1. PdPt2In2 (C2/c): r2SCAN meta-GGA number of 5p electrons per indium atom in filled states 2.1, EF-referenced center of mass of the occupied In 5p partial DOS -4.23 eV
2. PdSc3Ge3 (C2/m, monoclinic): r2SCAN meta-GGA number of 3d electrons per scandium atom in filled states 1.9, EF-referenced center of mass of the occupied Sc 3d partial DOS -1.92 eV, number of 4d electrons per palladium atom in filled states 9.3, EF-referenced center of mass of the occupied Pd 4d partial DOS -3.90 eV, number of 4s electrons per germanium atom in filled states 1.4, EF-referenced center of mass of the occupied Ge 4s partial DOS -9.05 eV
3. Zn3Pd2Ca3 (Cmcm, orthorhombic): r2SCAN meta-GGA number of 4d electrons per palladium atom in filled states 9.7, EF-referenced center of mass of the occupied Pd 4d partial DOS -3.09 eV, number of 3d electrons per zinc atom in filled states 10, EF-referenced center of mass of the occupied Zn 3d partial DOS -7.37 eV
4. Al8Rh2Ge (C2/m, monoclinic): r2SCAN meta-GGA number of 4d electrons per rhodium atom in filled states 8.5, EF-referenced center of mass of the occupied Rh 4d partial DOS -3.46 eV, number of 3p electrons per aluminum atom in filled states 2.0, EF-referenced center of mass of the occupied Al 3p partial DOS -4.36 eV, number of 4s electrons per germanium atom in filled states 1.3, EF-referenced center of mass of the occupied Ge 4s partial DOS -8.48 eV
5. Ag4P2S7 (C2/c, monoclinic): r2SCAN meta-GGA number of 4d electrons per silver atom in filled states 9.9, silver 4d band centre (filled states only, valence band top at zero) -2.98 eV, number of 3p electrons per phosphorus atom in filled states 2.8, number of 3p electrons per sulfur atom in filled states 4.6, sulfur 3p band centre (filled states only, valence band top at zero) -3.17 eV
6. Er4Si2O7S3 (I41/amd, tetragonal): r2SCAN meta-GGA number of 3p electrons per sulfur atom in filled states 4.8, sulfur 3p band centre (filled states only, valence band top at zero) -1.74 eV
7. Y2CaPo4 (P2/m, monoclinic): r2SCAN+rVV10 number of 4d electrons per yttrium atom in filled states 1.8, yttrium 4d band centre (filled states only, valence band top at zero) -2.42 eV, number of 6p electrons per polonium atom in filled states 4.8, polonium 6p band centre (filled states only, valence band top at zero) -2.17 eV
8. AgRbH2Br4 (I222, orthorhombic): r2SCAN+rVV10 number of 4p electrons per bromine atom in filled states 5.4, bromine 4p band centre (filled states only, valence band top at zero) -2.03 eV